formula	symmetry	method	atomic volume [Å³ per atom]
MgNi5	P-62m	MACE-MPA-0 (machine-learned potential)	11.9
C12H16N2O6S2	P21/c	r2SCAN+rVV10	9.8